Computed values

Calculations on the barium tin titanium oxide Ba3SnTi2O9 in P4/mmm with r2SCAN+D3(BJ)-ATM yield a cell volume of 196.7 Å³ and a number of formula units Z of 1. With r2SCAN meta-GGA, we obtain for Fe2TeSeS2 in Pm a cell volume of 98.43 Å³, a number of formula units Z of 1 and a volume per atom of 16.41 Å³. With GGA-PBEsol, we obtain for HgCd2STe2 in C2 a cell volume of 325.1 Å³ and a number of formula units Z of 2. Calculations on MnFeCoNi intermetallic in Pmmm with GGA-PBEsol yield a cell volume (Z = 1) of 42.22 Å³ and a volume per atom of 10.56 Å³. With r2SCAN meta-GGA, we obtain for lithium iodide in Fm-3m a cell volume (Z = 4) of 215.4 Å³. Calculations on the sodium cobalt oxide Na6Co2O5 in P4_2/mnm with PBE+U yield a cell volume of 395.2 Å³ and a number of atoms in the cell of 26. Calculations on cubic perovskite BaNbO3 in Pm-3m with r2SCAN meta-GGA yield a cell volume (5 atoms) of 68.89 Å³. Calculations on CsMg3ZnSbAs2 in Pmm2 with PET-OMat-S (machine-learned potential) yield a cell volume (Z = 1) of 228.9 Å³. With LAK, we obtain for the rubidium barium phosphide RbBaP in P6_3/mmc a cell volume of 200.5 Å³ and a number of formula units Z of 2. With GFN1-xTB (tight binding), we obtain for Al2In2NP3 in Cm a cell volume (Z = 2) of 338.4 Å³. With TM, we obtain for LiVPtZn intermetallic in F-43m a cell volume of 211.0 Å³, a number of formula units Z of 4 and a volume per atom of 13.19 Å³. Calculations on WPt intermetallic in Pmma with vdW-DF2 yield a cell volume (4 atoms) of 67.14 Å³ and a volume per atom of 16.79 Å³. Calculations on the rhodium niobium oxide RhNbO4 in I4_1md with PET-MAD-S 1.6 (machine-learned potential) yield a cell volume (24 atoms) of 269.1 Å³. Calculations on Rh3Pt intermetallic in I4/mmm with PET-OMat-S (machine-learned potential) yield a cell volume of 230.5 Å³ and a number of formula units Z of 4. Calculations on YCI in C2/m with r2SCAN+D3(BJ) yield a cell volume of 294.4 Å³ and a number of formula units Z of 4. With r2SCAN+D3(BJ), we obtain for the tin platinum sulfide SnPtS4 in P2/m a cell volume of 124.9 Å³ and a number of atoms in the cell of 6.